Calculations on the Sr-Pt-Au compound Sr2Pt2Au (C2/c, monoclinic) with r²SCAN yield a distance to the convex hull of 36 meV per atom, a cohesive energy of the solid of 4.54 eV atom⁻¹, a DOS at E_F of 0.27 per eV per atom, a band value of the electronic specific heat coefficient of 3.20 mJ/(mol K²), a density ρ of 10.68 g/cc and an E_form (SOC) of -0.828 eV atom⁻¹.

With r²SCAN, we obtain for Sr3Ni4Ge4 (I-43m) a distance to the convex hull of 49 meV per atom, a cohesive energy of the solid of 4.08 eV atom⁻¹, a DOS at E_F of 0.39 per eV per atom, a band value of the electronic specific heat coefficient of 10.0 mJ/(mol K²) and a density ρ of 6.23 g/cc.

With r2SCAN+rVV10, we obtain for AgInSbSe4 (Imma) a heat capacity at constant volume (50 K) of 81.2 J/(mol K), a heat capacity at constant volume (100 K) of 135.1 J/(mol K), a heat capacity at constant volume (200 K) of 162.4 J/(mol K), a heat capacity at constant volume (298 K) of 169.4 J/(mol K), a heat capacity at constant volume (600 K) of 172.9 J/(mol K) and a heat capacity at constant volume (1000 K) of 174.3 J/(mol K).

Calculations on α-PtTi with PBEsol+DMFT yield a γ of 5.690 mJ/(mol K²).

Calculations on SnBi3Sb4 (Amm2) with r2SCAN+rVV10 yield a cohesive energy of the solid of 2.78 eV atom⁻¹, a DOS at E_F of 0.42 per eV per atom, a band value of the electronic specific heat coefficient of 7.84 mJ/(mol K²), a density ρ of 8.00 g/cc and an E_form (SOC) of 0.036 eV atom⁻¹.

Calculations on AsGeRh2 (Pmn21, orthorhombic) with r²SCAN yield a distance to the convex hull of 0.0 meV per atom, a cohesive energy of the solid of 5.00 eV atom⁻¹, a DOS at E_F of 0.16 per eV per atom, a band value of the electronic specific heat coefficient of 1.48 mJ/(mol K²) and a density ρ of 9.57 g/cc.

With PBEsol+DMFT, we obtain for manganese aluminum boride MAB phase (Mn2AlB2) a γ of 17.380 mJ/(mol K²).

Calculations on Al3TaN4 (aluminum tantalum nitride) (P63/mmc, hexagonal) with r2SCAN, quasi-harmonic to first order, at constant pressure, with the electrons' part, if any yield a C_P (r²SCAN, T = 300 K) of 136.0 J/(mol K).

Calculations on the Nb-Mo compound NbMo3 (P4/mmm, tetragonal) with r²SCAN yield a lowest Γ-point phonon frequency excluding acoustic modes (imaginary reported as negative) of 144.8 cm^-1, an average linear thermal expansion coefficient at 300 K of 4.987 ppm/°C, an in-plane (⊥ c) coefficient of linear thermal expansion at 300 K of 4.636 ppm/°C, a c-axis coefficient of thermal expansion (CTE) at 300 K of 5.689 ppm/°C, a mean Gruneisen parameter ⟨γ⟩ (300 K) of 1.548 and a C_p(300 K) of 94.32 J/(mol K).

Calculations on the (0001) surface of Fe6ZrGe4 (R-3m) (13.1 Å film) with PBEsol+DMFT (remark: not the ground state) yield a γ of 348.0 mJ/(mol K²).

Calculations on Pd14CuAs (palladium copper arsenide) (Amm2, orthorhombic) with r²SCAN yield a distance to the convex hull of 51 meV per atom, a cohesive energy of the solid of 4.08 eV atom⁻¹, a DOS at E_F of 1.16 per eV per atom, a band value of the electronic specific heat coefficient of 43.8 mJ/(mol K²) and a density ρ of 11.41 g/cc.

With r2SCAN+DMFT at 600 K with a fixed double counting, we obtain for LiV2N3 (lithium vanadium nitride) (P63/mcm, hexagonal) (double counting: fixed, bands: r2scan, kelvin: 600) a magnetic-ion contribution to the states at the poorer edge of the DMFT gap (0 if there is no gap or a wide band sets it) of 0.00 % and an electronic heat capacity coefficient by DMFT of 11.94 mJ/(mol K²).

Calculations on AgBi5Te8 (silver bismuth telluride) (F-43m, cubic) with r2SCAN+rVV10 yield a vibrational entropy at 50 K of 192 J/(mol K), a vibrational entropy at 100 K of 381 J/(mol K), a vibrational entropy at 200 K of 606 J/(mol K), a vibrational entropy at 298 K of 742 J/(mol K), a vibrational entropy at 600 K of 986 J/(mol K) and a vibrational entropy at 1000 K of 1163 J/(mol K).

With r²SCAN, we obtain for the Y-Sc-Cu compound YSc2Cu2 (Cmcm, orthorhombic) a distance to the convex hull of 62 meV per atom, a cohesive energy of the solid of 4.15 eV atom⁻¹, a DOS at E_F of 0.88 per eV per atom, a band value of the electronic specific heat coefficient of 10.35 mJ/(mol K²) and a density ρ of 5.08 g/cc.

With PBEsol+DMFT, we obtain for V4CuRe3As4 (vanadium copper rhenium arsenide) (I4mm, tetragonal) a γ of 18.28 mJ/(mol K²).

With PBEsol, we obtain for TiVC2 (titanium vanadium carbide) (P-6m2, hexagonal) a lowest Γ-point phonon frequency excluding acoustic modes (imaginary reported as negative) of 328.2 cm^-1, an average linear thermal expansion coefficient at 300 K of 4.285 ppm/°C, an in-plane (⊥ c) coefficient of linear thermal expansion at 300 K of 3.808 ppm/°C, a c-axis coefficient of thermal expansion (CTE) at 300 K of 5.239 ppm/°C, a mean Gruneisen parameter ⟨γ⟩ (300 K) of 1.142 and a C_p(300 K) of 68.76 J/(mol K).

With r²SCAN, we obtain for gamma-Cu9In4 a distance to the convex hull of 16 meV per atom, a cohesive energy of the solid of 3.46 eV atom⁻¹, a DOS at E_F of 0.18 per eV per atom, a band value of the electronic specific heat coefficient of 5.6 mJ/(mol K²) and a density ρ of 9.11 g/cc.

With PBEsol, we obtain for scheelite-type yttrium orthovanadate (YVO4) a lowest Γ-point phonon frequency excluding acoustic modes (imaginary reported as negative) of 148.6 cm^-1, an average linear thermal expansion coefficient at 300 K of 6.524 ppm/°C, a mean Gruneisen parameter ⟨γ⟩ (300 K) of 1.129, a C_p(300 K) of 112.26 J/(mol K) and an entropy (298.15 K) of 109.32 J/(mol K). In the lab, YVO4 (I41/amd) shows a linear thermal expansion coefficient of 7.3 10⁻⁶/K. In the lab, YVO4 (zircon, I41/amd) shows a heat capacity of 115 J/(mol K) (298 K).

With PBEsol+DMFT, we obtain for the Rh-Cu-Ni compound Rh3Cu4Ni (Cmmm, orthorhombic) a γ of 49.368 mJ/(mol K²).

With r²SCAN, we obtain for the Ce-Ni-Pt-In compound Ce3NiPt2In3 (P-62m, hexagonal) a distance to the convex hull of 0.0 meV per atom, a cohesive energy of the solid of 4.80 eV atom⁻¹, a DOS at E_F of 1.47 per eV per atom, a band value of the electronic specific heat coefficient of 31.32 mJ/(mol K²), a density ρ of 9.94 g/cc and an E_form (SOC) of -0.896 eV atom⁻¹.

With harmonic phonons in HSE06 (as a correction to r2SCAN's), we obtain for Cd2SSe (P-4m2, tetragonal) a vibrational entropy at 298 K (HSE06) of 157.2 J/(mol K), a lattice heat capacity at 298 K from HSE06 harmonic phonons of 94.4 J/(mol K), a high-to-low edge ratio of the lowest-lying vibrational band gap with the HSE06 hybrid functional (1 for a gapless spectrum) of 1.19, a HSE06 hybrid-functional frequency of the top Gamma-point mode excluding the LO shift of 249 cm^-1, a largest imaginary phonon frequency (HSE06, given as negative, 0 if none) of 0 cm^-1 and a HSE06 frequency of the softest zone-centre optic mode (negative when imaginary) of 52 cm^-1.

With PBEsol+DMFT, we obtain for the Co-Ag-Al compound Co3Ag2Al (C2/m, monoclinic) a γ of 106.62 mJ/(mol K²).

With PBEsol+DMFT, we obtain for Co (Pm-3n) a γ of 22.16 mJ/(mol K²). When Co (P63/mmc) is measured, the Sommerfeld coefficient is 4.73 mJ/(mol K²) (low-temperature specific heat).

Calculations on SrCoNi3O8 (strontium cobalt nickel oxide) (R-3m, rhombohedral) with PBEsol+DMFT yield a γ of 20.72 mJ/(mol K²).

Calculations on the Sc-Pt-Sn compound Sc3Pt4Sn4 (Immm, orthorhombic) with r²SCAN yield a distance to the convex hull of 223 meV per atom, a cohesive energy of the solid of 5.14 eV atom⁻¹, a DOS at E_F of 0.41 per eV per atom, a band value of the electronic specific heat coefficient of 10.7 mJ/(mol K²), a density ρ of 10.42 g/cc and an E_form (SOC) of -0.771 eV atom⁻¹.

Calculations on Sr3Rh2Ge7 (strontium rhodium germanide) (Cmmm, orthorhombic) with r²SCAN yield a distance to the convex hull of 132 meV per atom, a cohesive energy of the solid of 4.13 eV atom⁻¹, a DOS at E_F of 0.46 per eV per atom, a band value of the electronic specific heat coefficient of 12.8 mJ/(mol K²) and a density ρ of 6.29 g/cc.

With r²SCAN, we obtain for Pa8HfS17 (C2/m) a distance to the convex hull of 0.0 meV per atom, a cohesive energy of the solid of 6.05 eV atom⁻¹, a DOS at E_F of 0.54 per eV per atom, a band value of the electronic specific heat coefficient of 33.3 mJ/(mol K²), a density ρ of 7.19 g/cc and an E_form (SOC) of -1.917 eV atom⁻¹.

With r²SCAN, we obtain for the Ta-Rh-Pt compound Ta2RhPt6 (C2/m, monoclinic) a distance to the convex hull of 35 meV per atom, a cohesive energy of the solid of 6.82 eV atom⁻¹, a DOS at E_F of 0.47 per eV per atom, a band value of the electronic specific heat coefficient of 9.99 mJ/(mol K²), a density ρ of 19.51 g/cc and an E_form (SOC) of -0.646 eV atom⁻¹.

Calculations on V3S2 (vanadium sulfide) (I4/mmm, tetragonal) with PBEsol+DMFT yield a γ of 9.435 mJ/(mol K²).

Calculations on Hf2ZrVN4 (hafnium zirconium vanadium nitride) (Pmm2, orthorhombic) (constrained to the Hf2ZrTaN4 lattice) with PBEsol+DMFT yield a γ of 15.096 mJ/(mol K²).

With r²SCAN, we obtain for BMgNaO3 (C2/c, monoclinic) a heat capacity at constant volume (50 K) of 10.8 J/(mol K), a heat capacity at constant volume (100 K) of 41.4 J/(mol K), a heat capacity at constant volume (200 K) of 81.0 J/(mol K), a heat capacity at constant volume (298 K) of 101.4 J/(mol K), a heat capacity at constant volume (600 K) of 129.6 J/(mol K) and a heat capacity at constant volume (1000 K) of 141.0 J/(mol K).

With PBEsol, we obtain for As2BeGe (I-42d, tetragonal) a lowest Γ-point phonon frequency excluding acoustic modes (imaginary reported as negative) of 95.19 cm^-1, an average linear thermal expansion coefficient at 300 K of 5.490 ppm/°C, a mean Gruneisen parameter ⟨γ⟩ (300 K) of 0.691, a C_p(300 K) of 85.44 J/(mol K) and an entropy (298.15 K) of 106.56 J/(mol K).